Simulation summary

Cu2Zn3NiV4O16 (C2/m) | LDA+U | spin-spiral wave vector magnitude q from the generalized Bloch theorem: 242 ° per nm
BaCuO2 (Cmcm) | LDA+U | spin-spiral wave vector magnitude q from the generalized Bloch theorem: 447 ° per nm